{"compound": "orthorhombic RbLuMgS₃", "space_group": "Cmcm, No. 63", "method": "r2SCAN+rVV10", "electron density-of-states effective mass [m_e]": 0.78, "conduction band effective density of states N_c at 300 K [per cm³]": 1.7e+19, "E_CB2 − E_CB1 [eV]": 0.39, "m_h* [m_e]": 2.3, "density of states effective mass of holes [m_e]": 5.6, "VB effective density of states at 300 K [per cm³]": 3.3e+20}
{"compound": "hexagonal W₃MoSe₂S₆", "space_group": "P-6m2, No. 187", "method": "r2SCAN+rVV10", "electron density-of-states effective mass [m_e]": 1.3, "conduction band effective density of states N_c at 300 K [per cm³]": 3.7e+19, "E_CB2 − E_CB1 [eV]": 0.34, "m_h* [m_e]": 0.86, "density of states effective mass of holes [m_e]": 1.0, "VB effective density of states at 300 K [per cm³]": 2.5e+19}
{"compound": "orthorhombic Ag₃Br₂F", "space_group": "Cmc2₁, No. 36", "method": "r²SCAN", "electron density-of-states effective mass [m_e]": 0.27, "conduction band effective density of states N_c at 300 K [per cm³]": 3.5e+18, "E_CB2 − E_CB1 [eV]": 2.90, "m_h* [m_e]": 0.99, "density of states effective mass of holes [m_e]": 1.5, "VB effective density of states at 300 K [per cm³]": 4.5e+19}
{"compound": "monoclinic CuZnF₅", "space_group": "P2₁/c, No. 14", "method": "r²SCAN", "electron density-of-states effective mass [m_e]": 8.4, "conduction band effective density of states N_c at 300 K [per cm³]": 6.1e+20, "energy separation to the next conduction band of the same spin [eV]": 0.00, "m_h* [m_e]": 7.7, "density of states effective mass of holes [m_e]": 9.9, "VB effective density of states at 300 K [per cm³]": 7.8e+20}
{"compound": "C6HCl6N", "space_group": "Pbcm", "method": "r2SCAN+rVV10", "electron density-of-states effective mass [m_e]": 7.0, "conduction band effective density of states N_c at 300 K [per cm³]": 4.7e+20, "E_CB2 − E_CB1 [eV]": 0.00, "m_h* [m_e]": 2.2, "density of states effective mass of holes [m_e]": 3.7, "VB effective density of states at 300 K [per cm³]": 1.8e+20}
{"compound": "Ca2MgMn2O8·2H2O", "space_group": "P-1", "method": "r2SCAN+U", "electron density-of-states effective mass [m_e]": 3.9, "conduction band effective density of states N_c at 300 K [per cm³]": 1.9e+20, "energy separation to the next conduction band of the same spin [eV]": 0.13, "m_h* [m_e]": 17, "density of states effective mass of holes [m_e]": 14, "VB effective density of states at 300 K [per cm³]": 1.3e+21}
{"compound": "monoclinic CsRb₂ScCl₆", "space_group": "P2₁/c, No. 14", "method": "r2SCAN+rVV10", "electron density-of-states effective mass [m_e]": 5.4, "conduction band effective density of states N_c at 300 K [per cm³]": 3.2e+20, "E_CB2 − E_CB1 [eV]": 0.00, "m_h* [m_e]": 8.9, "density of states effective mass of holes [m_e]": 12, "VB effective density of states at 300 K [per cm³]": 1.1e+21}
{"compound": "triclinic C₁₃H₁₅NO₃", "space_group": "P-1, No. 2", "method": "r2SCAN+rVV10", "electron density-of-states effective mass [m_e]": 13, "conduction band effective density of states N_c at 300 K [per cm³]": 1.2e+21, "E_CB2 − E_CB1 [eV]": 0.08, "m_h* [m_e]": 7.1, "density of states effective mass of holes [m_e]": 5.9, "VB effective density of states at 300 K [per cm³]": 3.6e+20}
{"compound": "monoclinic Sr₂AgPuO₆", "space_group": "C2/m, No. 12", "method": "r²SCAN", "electron density-of-states effective mass [m_e]": 4.7, "conduction band effective density of states N_c at 300 K [per cm³]": 2.6e+20, "energy separation to the next conduction band of the same spin [eV]": 0.03, "m_h* [m_e]": 5.2, "density of states effective mass of holes [m_e]": 7.7, "VB effective density of states at 300 K [per cm³]": 5.4e+20}
{"compound": "cubic Ba₂NpAmO₆", "space_group": "Fm-3m, No. 225", "method": "r²SCAN", "electron density-of-states effective mass [m_e]": 5.6, "conduction band effective density of states N_c at 300 K [per cm³]": 3.3e+20, "energy separation to the next conduction band of the same spin [eV]": 0.06, "m_h* [m_e]": 2.9, "density of states effective mass of holes [m_e]": 3.9, "VB effective density of states at 300 K [per cm³]": 1.9e+20}
{"compound": "chalcopyrite cadmium silicon arsenide", "space_group": "I-42d, No. 122", "method": "r²SCAN", "electron density-of-states effective mass [m_e]": 0.082, "conduction band effective density of states N_c at 300 K [per cm³]": 5.9e+17, "E_CB2 − E_CB1 [eV]": 0.29, "m_h* [m_e]": 0.29, "density of states effective mass of holes [m_e]": 0.31, "VB effective density of states at 300 K [per cm³]": 4.4e+18}
{"compound": "rhombohedral K₂BrCl", "space_group": "R-3m, No. 166", "method": "r2SCAN+rVV10", "electron density-of-states effective mass [m_e]": 0.41, "conduction band effective density of states N_c at 300 K [per cm³]": 6.6e+18, "E_CB2 − E_CB1 [eV]": 1.99, "m_h* [m_e]": 4.0, "density of states effective mass of holes [m_e]": 6.4, "VB effective density of states at 300 K [per cm³]": 4e+20}
{"compound": "trigonal RbSrCrCl₆", "space_group": "P-31c, No. 163", "method": "r2SCAN+U+rVV10", "electron density-of-states effective mass [m_e]": 15, "conduction band effective density of states N_c at 300 K [per cm³]": 1.4e+21, "energy separation to the next conduction band of the same spin [eV]": 0.00, "ΔE from CBM to opposite-spin CBM [eV]": 1.33, "m_h* [m_e]": 10, "density of states effective mass of holes [m_e]": 11}
{"compound": "Cs2MoBr4Cl2", "space_group": "C2/m", "method": "r2SCAN+U+rVV10", "electron density-of-states effective mass [m_e]": 3.8, "conduction band effective density of states N_c at 300 K [per cm³]": 1.9e+20, "energy separation to the next conduction band of the same spin [eV]": 1.36, "m_h* [m_e]": 3.7, "density of states effective mass of holes [m_e]": 3.7, "VB effective density of states at 300 K [per cm³]": 1.8e+20}
{"compound": "SrSb2O6", "space_group": "P63/mcm", "method": "r²SCAN", "electron density-of-states effective mass [m_e]": 0.44, "conduction band effective density of states N_c at 300 K [per cm³]": 7.3e+18, "E_CB2 − E_CB1 [eV]": 0.76, "m_h* [m_e]": 2.3, "density of states effective mass of holes [m_e]": 3.7, "VB effective density of states at 300 K [per cm³]": 1.8e+20}
{"compound": "orthorhombic Nd₇VO₄Se₈", "space_group": "Pbam, No. 55", "method": "r²SCAN", "electron density-of-states effective mass [m_e]": 5.4, "conduction band effective density of states N_c at 300 K [per cm³]": 3.1e+20, "energy separation to the next conduction band of the same spin [eV]": 0.00, "ΔE from CBM to opposite-spin CBM [eV]": 0.39, "m_h* [m_e]": 19, "density of states effective mass of holes [m_e]": 7.8}
{"compound": "monoclinic Rb₃Nd₂TbTe₆", "space_group": "C2/m, No. 12", "method": "r2SCAN+rVV10", "electron density-of-states effective mass [m_e]": 1.3, "conduction band effective density of states N_c at 300 K [per cm³]": 3.8e+19, "E_CB2 − E_CB1 [eV]": 0.20, "m_h* [m_e]": 0.54, "density of states effective mass of holes [m_e]": 1.1, "VB effective density of states at 300 K [per cm³]": 2.7e+19}
{"compound": "orthorhombic Na₂CaMgBi₂", "space_group": "Pmc2₁, No. 26", "method": "r2SCAN+rVV10", "electron density-of-states effective mass [m_e]": 0.071, "conduction band effective density of states N_c at 300 K [per cm³]": 4.8e+17, "E_CB2 − E_CB1 [eV]": 0.73, "m_h* [m_e]": 0.29, "density of states effective mass of holes [m_e]": 0.54, "VB effective density of states at 300 K [per cm³]": 1e+19}
{"compound": "tetragonal LaAgOSe", "space_group": "P4/nmm, No. 129", "method": "r²SCAN", "electron density-of-states effective mass [m_e]": 0.31, "conduction band effective density of states N_c at 300 K [per cm³]": 4.3e+18, "E_CB2 − E_CB1 [eV]": 1.10, "m_h* [m_e]": 0.70, "density of states effective mass of holes [m_e]": 1.6, "VB effective density of states at 300 K [per cm³]": 4.9e+19}
{"compound": "monoclinic C₁₈H₁₀Cl₂N₂O₄", "space_group": "P2₁/c, No. 14", "method": "r2SCAN+rVV10", "electron density-of-states effective mass [m_e]": 7.9, "conduction band effective density of states N_c at 300 K [per cm³]": 5.6e+20, "E_CB2 − E_CB1 [eV]": 0.00, "m_h* [m_e]": 4.7, "density of states effective mass of holes [m_e]": 6.9, "VB effective density of states at 300 K [per cm³]": 4.6e+20}
{"compound": "Rb3Tl2InCl6", "space_group": "C2/m", "method": "r2SCAN+rVV10", "electron density-of-states effective mass [m_e]": 0.50, "conduction band effective density of states N_c at 300 K [per cm³]": 8.8e+18, "E_CB2 − E_CB1 [eV]": 0.54, "m_h* [m_e]": 7.6, "density of states effective mass of holes [m_e]": 7.2, "VB effective density of states at 300 K [per cm³]": 4.8e+20}
{"compound": "SrS2", "space_group": "C2/c", "method": "r2SCAN+rVV10", "electron density-of-states effective mass [m_e]": 2.0, "conduction band effective density of states N_c at 300 K [per cm³]": 7.3e+19, "E_CB2 − E_CB1 [eV]": 0.17, "m_h* [m_e]": 1.3, "density of states effective mass of holes [m_e]": 3.3, "VB effective density of states at 300 K [per cm³]": 1.5e+20}
{"compound": "trigonal RbTlB₂Cl₈", "space_group": "P-3, No. 147", "method": "r2SCAN+rVV10", "electron density-of-states effective mass [m_e]": 1.3, "conduction band effective density of states N_c at 300 K [per cm³]": 3.6e+19, "E_CB2 − E_CB1 [eV]": 0.38, "m_h* [m_e]": 4.7, "density of states effective mass of holes [m_e]": 15, "VB effective density of states at 300 K [per cm³]": 1.5e+21}
{"compound": "monoclinic Zn₃V₂Si₄O₁₄", "space_group": "C2/c, No. 15", "method": "r2SCAN+U", "electron density-of-states effective mass [m_e]": 17, "conduction band effective density of states N_c at 300 K [per cm³]": 1.7e+21, "energy separation to the next conduction band of the same spin [eV]": 0.00, "ΔE from CBM to opposite-spin CBM [eV]": 0.25, "m_h* [m_e]": 7.0, "density of states effective mass of holes [m_e]": 7.0}
{"compound": "rhombohedral NaYTeS", "space_group": "R3m, No. 160", "method": "r2SCAN+rVV10", "electron density-of-states effective mass [m_e]": 1.5, "conduction band effective density of states N_c at 300 K [per cm³]": 4.5e+19, "E_CB2 − E_CB1 [eV]": 2.07, "m_h* [m_e]": 0.65, "density of states effective mass of holes [m_e]": 1.5, "VB effective density of states at 300 K [per cm³]": 4.6e+19}
{"compound": "orthorhombic V(OH)F", "space_group": "P2₁2₁2₁, No. 19", "method": "r2SCAN+U", "electron density-of-states effective mass [m_e]": 0.51, "conduction band effective density of states N_c at 300 K [per cm³]": 9.3e+18, "energy separation to the next conduction band of the same spin [eV]": 1.04, "m_h* [m_e]": 44, "density of states effective mass of holes [m_e]": 39, "VB effective density of states at 300 K [per cm³]": 6.1e+21}
{"compound": "C2H10O3S", "space_group": "P21/c", "method": "r2SCAN+rVV10", "electron density-of-states effective mass [m_e]": 2.4, "conduction band effective density of states N_c at 300 K [per cm³]": 9.2e+19, "E_CB2 − E_CB1 [eV]": 0.00, "m_h* [m_e]": 6.9, "density of states effective mass of holes [m_e]": 7.1, "VB effective density of states at 300 K [per cm³]": 4.7e+20}
{"compound": "triclinic CsLi₂OsBr₈", "space_group": "P-1, No. 2", "method": "r2SCAN+rVV10", "electron density-of-states effective mass [m_e]": 8.4, "conduction band effective density of states N_c at 300 K [per cm³]": 6.1e+20, "energy separation to the next conduction band of the same spin [eV]": 0.07, "m_h* [m_e]": 12, "density of states effective mass of holes [m_e]": 13, "VB effective density of states at 300 K [per cm³]": 1.2e+21}
{"compound": "tetragonal SrCu₂F₈", "space_group": "I-4, No. 82", "method": "r²SCAN", "electron density-of-states effective mass [m_e]": 16, "conduction band effective density of states N_c at 300 K [per cm³]": 1.6e+21, "E_CB2 − E_CB1 [eV]": 0.01, "m_h* [m_e]": 48, "density of states effective mass of holes [m_e]": 28, "VB effective density of states at 300 K [per cm³]": 3.8e+21}
{"compound": "tetragonal KLiZn₂O₃", "space_group": "P4₂/mnm, No. 136", "method": "r²SCAN", "electron density-of-states effective mass [m_e]": 0.36, "conduction band effective density of states N_c at 300 K [per cm³]": 5.4e+18, "E_CB2 − E_CB1 [eV]": 1.27, "m_h* [m_e]": 3.9, "density of states effective mass of holes [m_e]": 6.5, "VB effective density of states at 300 K [per cm³]": 4.1e+20}
{"compound": "monoclinic Rb₃Al₂As₃", "space_group": "P2₁/m, No. 11", "method": "r2SCAN+rVV10", "electron density-of-states effective mass [m_e]": 0.32, "conduction band effective density of states N_c at 300 K [per cm³]": 4.5e+18, "E_CB2 − E_CB1 [eV]": 0.15, "m_h* [m_e]": 1.4, "density of states effective mass of holes [m_e]": 2.3, "VB effective density of states at 300 K [per cm³]": 8.9e+19}
{"compound": "triclinic C₁₈H₂₂NiO₁₄", "space_group": "P-1, No. 2", "method": "r2SCAN+rVV10", "electron density-of-states effective mass [m_e]": 5.8, "conduction band effective density of states N_c at 300 K [per cm³]": 3.5e+20, "energy separation to the next conduction band of the same spin [eV]": 0.00, "density of states effective mass of holes [m_e]": 18, "VB effective density of states at 300 K [per cm³]": 1.9e+21, "ΔE to next VB (same spin) [eV]": 0.00}